- Hg<sub>2</sub>SiO<sub>4</sub> in Fddd: r2SCAN+rVV10 Si-site V<sub>zz</sub> 0.52 ×10²¹ V/m², O-site V<sub>zz</sub> 9.22 ×10²¹ V/m², EFG asymmetry parameter η at the O site 0.60, magnitude of e²qQ/h at the O site 5.71 MHz, highest NQR transition frequency for O 1.61 MHz
- LiNiCr(PO<sub>4</sub>)<sub>2</sub> in Cm: r2SCAN+U shear modulus 79 GPa, Young's modulus (Y) 196 GPa